Yb2Ti2O7 [Fd-3m]; DFT-r2SCAN; total magnetic moment: 2.00 μB per formula unit
HfC [P63/mmc]; DFT-r2SCAN; total magnetic moment: 0.00 μB per formula unit
ThAgGeSb [P4/nmm]; DFT-r2SCAN; total magnetic moment: 0.00 μB per formula unit
Ba3SrSn3Si [Imm2]; DFT-r2SCAN; total magnetic moment: 0.00 μB per formula unit
ScInTe3 [Fddd]; DFT-r2SCAN; total magnetic moment: 0.00 μB per formula unit
rhombohedral BiAlO3; vdW-DF-cx; total magnetic moment: 0.00 μB per formula unit
CaHgTi2O6 [Pmn2_1]; DFT-r2SCAN; total magnetic moment: 0.00 μB per formula unit
Ba2Mg3MnCd4 [P4/nmm]; DFT-PBE (remark: another spin order may be lower); total magnetic moment: 3.87 μB per formula unit
MnAl2S2Se2 [P1]; BEEF-vdW (remark: another spin order may be lower); total magnetic moment: 5.00 μB per formula unit
Rb3B2Cl9 [P-1]; r2SCAN+rVV10; total magnetic moment: 0.00 μB per formula unit
Gd2Au2GaBi [P-6m2]; DFT-r2SCAN (remark: another spin order may be lower); total magnetic moment: 15.02 μB per formula unit
MgAl6GeN8 [P2_1]; HSEsol; total magnetic moment: 0.00 μB per formula unit
Ca3V2Si4O14 [C2/c]; r2SCAN+U; total magnetic moment: 0.00 μB per formula unit
HgCdSb2 [P2_12_12_1]; r2SCAN+rVV10; total magnetic moment: 0.00 μB per formula unit
Ti2GaC MAX phase [P6_3/mmc]; DFT-r2SCAN; total magnetic moment: 0.00 μB per formula unit
PbGeO4 [I41/a]; r2SCAN+rVV10; total magnetic moment: 0.00 μB per formula unit
shandite-type Co3Sn2S2; r2SCAN+rVV10; total magnetic moment: 1.00 μB per formula unit
Sr2CrOsO6 [P2_1/m]; r2SCAN+U; total magnetic moment: 0.00 μB per formula unit
Ba2Ge5Si3O18 [P-6]; DFT-HSE06; total magnetic moment: 0.00 μB per formula unit
Na2Sc2NpSe6 [C2/m]; r2SCAN+rVV10; total magnetic moment: 0.00 μB per formula unit
ErAlO3 [Pnma]; DFT-r2SCAN (remark: 4f moments left out); total magnetic moment: 0.00 μB per formula unit
B2 NiMn [Pm-3m]; DFT-PBEsol; total magnetic moment: 4.31 μB per formula unit
TlCl3 [C2/m]; rev-vdW-DF2; total magnetic moment: 0.00 μB per formula unit
LiGa2SbO6 [R3]; DFT-r2SCAN; total magnetic moment: 0.00 μB per formula unit
Ti3VFe4Sb4 [I-42m]; DFT-r2SCAN; total magnetic moment: 2.96 μB per formula unit
NdIr2B2 [Fddd]; DFT-PBE (remark: 4f moments left out); total magnetic moment: 0.00 μB per formula unit
LaZnSbO [P4/nmm]; DFT-r2SCAN; total magnetic moment: 0.00 μB per formula unit
FeO [Pm-3m]; r2SCAN+U; total magnetic moment: 0.00 μB per formula unit
Ba3AsN [Pnma]; DFT-r2SCAN; total magnetic moment: 0.00 μB per formula unit
KSmPdO3 [C2/m]; DFT-PBE (remark: 4f moments left out); total magnetic moment: 0.00 μB per formula unit
Ca2MnO4 [Pbam]; TASK (remark: other calculations of this phase find no net moment); total magnetic moment: 3.00 μB per formula unit
SrZn4O5 [P3m1]; DFT-r2SCAN; total magnetic moment: 0.00 μB per formula unit